First-principles data

## Al4GaAs5 (space group I-4)
DFT (PBEsol) results
formation energy: -0.41 eV per atom

## CaAg4Zn2 (space group I4/mmm)
DFT (PBEsol) results
formation energy: -0.18 eV per atom

## rhombohedral K3MnCrO8 (space group R3m, No. 160)
r2SCAN meta-GGA results
formation energy: -1.88 eV per atom

## rhombohedral ordered Al0.25Sc0.25In0.5N (space group R-3m, No. 166)
WC results
remark: doubtful: it includes the strain energy of another functional's geometry
formation energy: -0.68 eV per atom